DFT results

crystal & symmetry & method & remark & result \\
\hline
Au5Co4 & I4/mmm & EAM (force field) & doubtful: it relaxed to a cell whose proportions differ from the given one's by over 8% & unit-cell volume 258.9 Å³; number of atoms in the cell 18 \\
CaCd4Zn2 & I4/mmm & r²SCAN+SOC & - & unit-cell volume 288.9 Å³; number of atoms in the cell 14 \\
KGeO6I & P312 & OFR2 & - & unit-cell volume (9 atoms) 131.8 Å³; volume per atom 14.65 Å³ \\
zinc-blende GaSb & F-43m & PET-MAD-S 1.6 (machine-learned potential) & - & unit-cell volume (Z = 4) 231.3 Å³ \\
GaTe & P63/mmc & rev-vdW-DF2 & doubtful & unit-cell volume 123.2 Å³; number of atoms in the cell 4 \\
Na6CTe & R-3m & DFT-PBEsol & - & unit-cell volume (hexagonal axes, Z = 3) 658.1 Å³ \\
Co5Fe & P4/mmm & EAM (force field) & - & unit-cell volume 67.37 Å³; number of atoms in the cell 6 \\
GaTb4SbS9 & Aea2 & HSE06+D3 & - & unit-cell volume (Z = 8) 2513 Å³; volume per atom 20.94 Å³ \\
Ta2Hg2O7 pyrochlore & - & DFT-PBEsol & - & unit-cell volume (88 atoms) 1148 Å³ \\
K2PbS2O8 & R-3m & DFT (LDA) & - & unit-cell volume (hexagonal axes) 505.1 Å³; number of formula units Z 3 \\
RuV7 & I4/mmm & PET-OMat-S (machine-learned potential) & - & unit-cell volume (16 atoms) 214.2 Å³ \\
Sr2GaSbO6 & I4/m & r²SCAN+U & - & unit-cell volume 244.0 Å³; number of atoms in the cell 20 \\